Formula & Symmetry & Method & Remark & Unit cell volume [Å³] & Number of atoms in the cell \\
\hline
tetragonal Sc$_{3}$CoIrSn & I4/mmm & r2SCAN & doubtful: it relaxed to a cell whose proportions differ from the given one's by over 8% & 440.4 & 24 \\